First-principles data

PBEsol predicts that tetragonal MoGeSi in P4/nmm has an ab-plane ρ × λ of 60.27 10⁻¹⁶ Ω m², a bulk resistivity × MFP, c direction of 42.49 10⁻¹⁶ Ω m², a VRH Poisson's ratio of 0.172, a longitudinal sound velocity v$_l$ (polycrystalline) of 7.332 km s⁻¹, a shear sound speed (polycrystalline) of 4.614 km s⁻¹ and an elastic-constant Debye temperature T$_D$ of 626.6 K.

PBEsol gives Cu3Au-type PtCu$_3$ (+1.5% (111) biaxial strain) an ab-plane ρ × λ of 9.816 10⁻¹⁶ Ω m², a bulk resistivity × MFP, c direction of 7.900 10⁻¹⁶ Ω m², a strain energy per atom of 5.243 meV per atom and an average in-plane stress (tensile positive) of 4.539 GPa.

PBEsol gives L12 HfRh$_3$ (-2.4% (001) biaxial strain) an ab-plane ρ × λ of 6.764 10⁻¹⁶ Ω m², a bulk resistivity × MFP, c direction of 7.534 10⁻¹⁶ Ω m², a strain energy per atom of 20.58 meV per atom and an average in-plane stress (tensile positive) of -9.589 GPa.

r²SCAN predicts that rock-salt ZrN in Fm-3m (-0.75% biaxial strain in the (001) plane) has an ab-plane ρ × λ of 6.606 10⁻¹⁶ Ω m², a bulk resistivity × MFP, c direction of 6.690 10⁻¹⁶ Ω m², a strain energy per atom of 2.797 meV per atom and an average in-plane stress (tensile positive) of -4.941 GPa.

r²SCAN gives CuPt-type PtAg an ab-plane ρ × λ of 7.295 10⁻¹⁶ Ω m² and a bulk resistivity × MFP, c direction of 14.65 10⁻¹⁶ Ω m².

PBEsol predicts that tetragonal YC2 in I4/mmm has an ab-plane ρ × λ of 11.63 10⁻¹⁶ Ω m² and a bulk resistivity × MFP, c direction of 8.053 10⁻¹⁶ Ω m².

r²SCAN gives ε-titanium hydride in I4/mmm (at p = 5 GPa) an ab-plane ρ × λ of 16.43 10⁻¹⁶ Ω m² and a bulk resistivity × MFP, c direction of 14.79 10⁻¹⁶ Ω m².

PBEsol predicts that trigonal ZrSi$_2$N$_3$ in P-3m1 has an ab-plane ρ × λ of 7.118 10⁻¹⁶ Ω m², a bulk resistivity × MFP, c direction of 232.8 10⁻¹⁶ Ω m², a VRH Poisson's ratio of 0.228, a longitudinal sound velocity v$_l$ (polycrystalline) of 9.095 km s⁻¹, a shear sound speed (polycrystalline) of 5.399 km s⁻¹ and an elastic-constant Debye temperature T$_D$ of 848.2 K.

PBE gives fcc lanthanum (-2% (001) biaxial strain) an ab-plane ρ × λ of 7.735 10⁻¹⁶ Ω m², a bulk resistivity × MFP, c direction of 7.411 10⁻¹⁶ Ω m², a strain energy per atom of 3.635 meV per atom and an average in-plane stress (tensile positive) of -0.816 GPa.